FeK₃O₃ in C2/m / r2SCAN+U / 3p orbital population per K atom (occupied states): 5.9 / occupied K 3p band center relative to the valence band maximum: -13.19 eV / 3d orbital population per Fe atom (occupied states): 5.8 / occupied Fe 3d band center relative to the valence band maximum: -4.85 eV / 2p orbital population per O atom (occupied states): 5.2 / occupied O 2p band center relative to the valence band maximum: -1.77 eV
MoGaAl in P1 / r2SCAN meta-GGA / 3p orbital population per Al atom (occupied states): 2.0 / mean energy of the filled aluminum 3p states measured from the Fermi level: -3.84 eV
Heusler Cu2TiIn in Fm-3m / r2SCAN meta-GGA / 3d orbital population per Cu atom (occupied states): 9.7 / mean energy of the filled copper 3d states measured from the Fermi level: -3.79 eV / 3d orbital population per Ti atom (occupied states): 3.0 / mean energy of the filled titanium 3d states measured from the Fermi level: -2.08 eV / 5s orbital population per In atom (occupied states): 1.2 / mean energy of the filled indium 5s states measured from the Fermi level: -7.09 eV
Ba₃In₄La in P4/mmm / r2SCAN meta-GGA / 5s orbital population per In atom (occupied states): 1.5 / mean energy of the filled indium 5s states measured from the Fermi level: -5.08 eV / 5p orbital population per In atom (occupied states): 2.5 / mean energy of the filled indium 5p states measured from the Fermi level: -1.15 eV
Cl₆CsMnNp in Imma / r2SCAN+U / 5p orbital population per Cs atom (occupied states): 6.0 / occupied Cs 5p band center relative to the valence band maximum: -8.42 eV / 3d orbital population per Mn atom (occupied states): 5.2 / occupied Mn 3d band center relative to the valence band maximum: -3.63 eV / 6d orbital population per Np atom (occupied states): 1.6 / 5f orbital population per Np atom (occupied states): 4.2
K2TlGaBr4 in P2/m / r2SCAN+rVV10 / 3p orbital population per K atom (occupied states): 6.0 / occupied K 3p band center relative to the valence band maximum: -12.39 eV / 6s orbital population per Tl atom (occupied states): 2.0 / occupied Tl 6s band center relative to the valence band maximum: -3.33 eV / 6p orbital population per Tl atom (occupied states): 0.8 / 4s orbital population per Ga atom (occupied states): 2.0
In₅Ni₂Ti₄ in P2/m / r2SCAN meta-GGA / 5p orbital population per In atom (occupied states): 2.3 / mean energy of the filled indium 5p states measured from the Fermi level: -3.26 eV
In₃Mn₂Zr₃ in P6̄2m / r2SCAN meta-GGA / 4d orbital population per Zr atom (occupied states): 3.2 / mean energy of the filled zirconium 4d states measured from the Fermi level: -1.77 eV / 3d orbital population per Mn atom (occupied states): 5.6 / mean energy of the filled manganese 3d states measured from the Fermi level: -2.60 eV / 5s orbital population per In atom (occupied states): 1.1 / mean energy of the filled indium 5s states measured from the Fermi level: -6.05 eV